Within r2SCAN, delta-AuSn (P6₃/mmc) is found to have a lowest optical phonon at the zone centre (negative if imaginary) of 48.80 cm⁻¹.
Within PET-OMAD-S (machine-learned potential), TaZn₂Al (P4/mmm) is found to have a lowest optical phonon at the zone centre (negative if imaginary) of 132.2 cm⁻¹.
Within optB88-vdW, Br (bromine) (P2₁/c) is found to have a lowest optical phonon at the zone centre (negative if imaginary) of -37.80 cm⁻¹.
VPtO₄ (I4₁md) was studied in r2SCAN (remark: not the ground state), where its lowest optical phonon at the zone centre (negative if imaginary) equals 139.4 cm⁻¹.
Within SevenNet-l3i5 (machine-learned potential), B₅N₄P (I4̄m2) (remark: doubtful: it relaxed to a cell whose proportions differ from the given one's by over 8%) is found to have a lowest optical phonon at the zone centre (negative if imaginary) of 222.0 cm⁻¹.
La₂Pd₃NiAl₂ (P3m1) was studied in PBEsol, where its lowest optical phonon at the zone centre (negative if imaginary) equals 55.36 cm⁻¹, its resistivity from phonons at 300 K (in the basal plane) equals 16.60 μΩ cm, its resistivity from phonons at 300 K (along c) equals 40.19 μΩ cm, its electron-phonon coupling constant λ equals 0.342 and its electrons' mean free path at 300 K equals 6.942 nm.
Within rVV10, GeSc₂STe₃ (R3m) ((0001) in-plane biaxial strain of -0.5%) is found to have a lowest optical phonon at the zone centre (negative if imaginary) of 32.94 cm⁻¹.
CuNb2S5O (P1) was studied in PBEsol, where its lowest optical phonon at the zone centre (negative if imaginary) equals 79.50 cm⁻¹.